Calculated properties

At the r2SCAN+rVV10 shifted to the HSE06 gap level, C$_{13}$H$_{13}$F$_{2}$NO$_{5}$ (P$\bar{1}$) shows a refractive index at 589 nm at 43° to the c axis of 1.54, a refractive index at 589 nm in a direction 36° from the a axis of 1.83 and a n(589 nm) at 42° from the b axis of 2.05.
At the r2SCAN level, Sc$_{2}$AsTe (R$\bar{3}$m) shows a high-energy cut-off of the phonon spectrum of 32 meV.
According to r2SCAN with spin–orbit coupling, free holes in SrCaZnAs$_{2}$ (Cmc2$_{1}$) (remark: The undoped crystal's own electrons and holes change the coefficient by 10 μV/K or more up to 10¹⁸ per cm³ at 900 K, and the second set's often at heavier doping and lower temperature too. Those values hang on the gap, and on giving electrons and holes the same relaxation time. r2SCAN usually makes a gap too narrow. HSE06 gives these bands a gap of 1.24 eV) has a maximum power factor divided by relaxation time at 300 K of 4.5 ×10¹⁰ W/(m K² s), a maximum power factor divided by relaxation time at 600 K of 15 ×10¹⁰ W/(m K² s) and a maximum power factor divided by relaxation time at 900 K of 28 ×10¹⁰ W/(m K² s).
According to HSE06, a neutral Mg vacancy defect (site 1 of 2) in Mg$_{2}$Zn$_{6}$S$_{7}$Se (Cm) (32-atom cell, from the pure elements) (remark: doubtful: it includes the strain energy of another functional's geometry) has a formation enthalpy of 6.26 eV.
At the r2SCAN level, MgTeO$_{4}$ (Cmmm) shows a maximum phonon frequency of 876 1/cm, an ω$_{LO}$,max at Γ of 876 1/cm, a centroid of the phonon DOS of 417 1/cm, an equivalent Debye temperature for the first phonon frequency moment of 800 K, a maximum phonon gap width Δω$_{max}$ of 13 1/cm and a zero-point vibrational energy of 77.5 meV atom⁻¹.
According to r2SCAN+D3(BJ), GaSeBr$_{7}$ (Pc) (+1% uniaxial strain along [100]) has a maximum first-shell bond length around bromine of 2.353 angstrom.
At the HSE06 with spin–orbit coupling level, free holes in MgCd$_{2}$Se$_{3}$ (Imm2) shows a Seebeck coefficient α for a doping density of 1e+18/cm³ at 300 K of 519 μV K⁻¹, a Seebeck coefficient α for a doping density of 1e+19/cm³ at 300 K of 326 μV K⁻¹, a Seebeck coefficient α for a doping density of 1e+20/cm³ at 300 K of 157 μV K⁻¹ and a Seebeck coefficient α for a doping density of 1e+21/cm³ at 300 K of 55 μV K⁻¹.
According to r2SCAN, CuMnGaS$_{3}$ (Cm) has a theoretical density of 4.03 g cm⁻³, a formation energy ΔE$_{cp}$ relative to the most competing phases of 23 meV atom⁻¹ and an energy of cohesion of 3.95 eV per atom.
At the r2SCAN level, hexagonal Pt$_{2}$Si shows a near-Fermi-level density of states (DOS, window half-width ≈ 0.2 eV) of 0.197 states/eV per atom.
At the PBEsol level, NbNi2Al5 (I4/mmm) shows a lowest zone-centre optic mode frequency (negative when imaginary) of 148.4 1/cm.
At the r2SCAN level, MoPt$_{9}$In$_{2}$ (P4/mmm) shows a B$_{0}$ of 234 GPa.
According to r2SCAN, Zn$_{3}$BeS$_{4}$ (1 1 0) (I$\bar{4}$2m) (top layer S, then 2 Zn, from the bulk band edges) has a surface electron affinity of 2.99 eV.
According to r2SCAN, the (010) surface of Rb4HgS3 (Cc) has a specific surface energy of 0.31 J m⁻².
At the r2SCAN level, La$_{6}$In$_{2}$Ga (P$\bar{6}$2m) shows a magnitude of C$_{Q}$(Ga) of 12.1 MHz and a position of the highest-frequency peak in the gallium NQR spectrum of 6.04 MHz.
According to r2SCAN, Zn2Si2AsP3 (C2) has a LTC in the direction of easiest heat flow at 300 K from the phonon Boltzmann equation at the r2SCAN level of 25.14 W/(m K).
According to r2SCAN with spin–orbit coupling, n-type carriers in Y$_{3}$NTe$_{3}$ (P2$_{1}$/c) has a maximum power factor divided by relaxation time at 300 K of 8.1 ×10¹⁰ W/(m K² s), a maximum power factor divided by relaxation time at 600 K of 17 ×10¹⁰ W/(m K² s) and a maximum power factor divided by relaxation time at 900 K of 22 ×10¹⁰ W/(m K² s).